the CaPdIn₂ (010) surface (No. 63) was studied in r2SCAN, where its specific surface energy equals 0.76 J m-2.
CdHg₅Se₆ (No. 157) was studied in r2SCAN, where its V/N equals 29.6 Å3/atom.
BaAlSbSe₄ (No. 11) was studied in r²SCAN+rVV10, where its K/G equals 1.90, its vl equals 2.79 km s⁻¹, its transverse wave speed cT equals 1.55 km s⁻¹, its mean sound speed equals 1.73 km s⁻¹, its T_Debye equals 167 K and its minimum lattice thermal conductivity κ_min equals 0.34 W/m-K.
CaLaSe₂ (No. 141) was studied in r²SCAN+rVV10, where its λ at the reflectance dip equals 480 nm and its R at the reflectance dip equals 9 %.
half-Heusler LuPtBi (F-43m) was studied in r²SCANh, where its enthalpy of formation equals -1.18 eV/atom.
Rh₂In₂Sn (No. 164) was studied in vdW-DF, where its minimum optical phonon frequency ω_min at the Γ point (imaginary modes negative) equals 92.49 cm⁻¹.
amorphous 61Ta₂O₅·29Bi₂O₃·10Al₂O₃ was studied in r²SCAN+rVV10 (remark: a learned potential made the glass), where its density ρ equals 7.84 g/cm3.
Ca3LaCr2Ti2O12 (P1) was studied in r²SCAN+U shifted to the HSE06 gap, where its 589 nm refractive index for polarization 42° off the c-axis equals 1.05, its 589 nm refractive index for polarization 48° off the c-axis equals 1.40 and its 589 nm refractive index along an indicatrix axis inclined at 44° to a equals 2.28.
Within HSE06, CrO(PO4) (Cc) is found to have a calculated minimum direct energy gap of 3.25 eV.
Within r2SCAN, MnFeCo₂ (No. 123) is found to have a magnetic moment of 2.27 μ_B/atom.
Within PET-MAD-S 1.6 (machine-learned potential), CuSbTe₂ (No. 65) is found to have an isotropic shear modulus μ (Hill approximation) of 30.62 GPa, a polycrystalline Young's modulus (Hill) of 78.41 GPa, a Poisson's ratio from the Hill-averaged bulk and shear moduli of 0.280, a longitudinal wave velocity of the polycrystalline aggregate of 3.749 km s⁻¹, a S-wave velocity of the polycrystalline material of 2.071 km s⁻¹ and a Debye temperature from elastic constants of 233.1 K. In the lab, CuSbTe2 (phase not stated) shows a Debye temperature of 175 K.
Within HSE06, Ra₂YMoO₆ (No. 71) is found to have a calculated VBM–CBM gap of 1.03 eV.
Within r²SCAN+rVV10 with HSE06 band edges, Ag₂SiS₃ (001) (P2₁/c) covered by LuTaO₄ (111̄) (P2/c) is found to have a valence-band edge of the film above that of the substrate of -2.36 eV and a conduction-band edge of the film above that of the substrate of 0.84 eV.
Within r2SCAN, Y6CoZn (I4/mmm) is found to have a largest spin magnetic moment in an atom-centered sphere of 1.63 μB.
the HgTl₄S₂ (100) surface (No. 2) (d_slab = 15.5 Å) was studied in vdW-DF-C09, where its E_vac − E_CBM equals 3.24 eV.
Within r²SCAN with HSE06 band edges, O vacancy in ZrO2 (Pca21) (site 4a at 0.13 0.43 0.36) (remark: further charges may be stable) is found to have an ε(2+/+) − Ev of 3.60 eV, an Ec − ε(2+/+) of 1.90 eV, an ε(+/0) − Ev of 4.05 eV, an Ec − ε(+/0) of 1.44 eV, an ε(0/−) − Ev of 4.87 eV and an Ec − ε(0/−) of 0.63 eV.